According to rev-vdW-DF2, I1 P1 Zr1 (Pmmn) has a volume of 29.0 Å³ per atom.
According to TPSS, ScAlN2 (P3m1) has a calculated smallest direct gap of 3.370 eV.
At the GGA-PBE level, In1 La6 N3 (Amm2) shows an energy of formation of -0.92 eV per atom.
According to GGA-PBEsol, Hf substituting for Nb in NbAs (I41md) (1 in 18) has a lattice constant a of 3.442 Å, a lattice constant c of 11.66 Å, a mean distance from the doped site to its 6 nearest neighbours of 2.644 Å and a change in volume per atom of 0.644 %.
According to GGA-PBE, Cl1 La1 S1 (Pnma) has a density of 4.72 g/cm³, an energy above competing phases of 78 meV/atom and a cohesive energy of 5.18 eV/atom. As measured, Cl1 La1 S1 (orthorhombic, α-CeSI type, Pbca) has a density of 4.16 g/cm³ (X-ray density, X-ray powder diffraction).
At the r²SCAN level, Al1 Mg1 Mn1 (Imma) shows an energy of formation of -0.12 eV per atom.
At the r²SCAN level, Ag1 Pr1 Sn1 (P63mc) shows a volume of 25.8 Å³ per atom.
At the PBEsol+DMFT at 300 K with a fixed double counting level, Cs1 O1 Te2 Ti2 (P4/mmm) (double counting: fixed, kelvin: 300) shows a magnetic ions' share of the states at the poorer edge of the gap by DMFT, taken as 0 if there is no gap or a wide band sets it of 0.0 %.
At the SevenNet-0 (machine-learned potential) level, Ca1 O2 Zn1 (I41/amd) shows an energy of formation of -2.15 eV per atom.
At the PET-OMat-S (machine-learned potential) level, Cu1 P2 Pb1 (I-42d) shows a bulk modulus of 63 GPa.
At the r²SCAN level, Ni1 Pt6 Si1 (Fm-3m) shows a net moment of 0.00 μB per atom.
At the GGA-PBEsol level, wurtzite ZnTe (P63mc) (at 3 GPa) shows a lattice constant a of 4.203 Å, a lattice constant c of 6.932 Å, a density of 6.044 g/cm³, a mean distance to the nearest neighbour of 2.582 Å, a shortest distance from Zn to its first shell of neighbours of 2.582 Å and a longest distance from Zn to its first shell of neighbours of 2.585 Å. When ZnTe (hexagonal high-temperature form, P63mc) at ambient pressure is measured, a = 4.31, c = 7.09 Å (high-temperature form, above 430 C). When ZnTe (zincblende, F-43m) at ambient pressure is measured, the density is 5.636 g/cm³.
According to PET-OMAD-S (machine-learned potential), Au2 Sc1 (I4/mmm) has a shear modulus (Hill average) of 51.33 GPa, a Young's modulus (Hill average) of 135.9 GPa, an elastic constant C11 of 155.2 GPa, an elastic constant C12 of 122.3 GPa, an elastic constant C13 of 92.06 GPa and an elastic constant C33 of 244.8 GPa.
According to r2SCAN+rVV10, Co1 Cu1 Sc2 (Fm-3m) has a net moment of 0.00 μB per atom.
At the r²SCAN level, Sn1 Y1 (Pnma) shows a density of 5.66 g/cm³, a cohesive energy of 4.47 eV/atom and a states at Fermi level of 0.316 per eV per atom.
At the r²SCAN level, Al2 In1 P3 (I-4m2) shows a hole mass (harmonic mean over directions) of 0.314 m_e.